DFT results

At the r²SCAN level, Ni2GaGe [P21] shows an average net Bader charge per Ni atom of -0.20 e, an average net Bader charge per Ga atom of 0.35 e and an average net Bader charge per Ge atom of 0.05 e.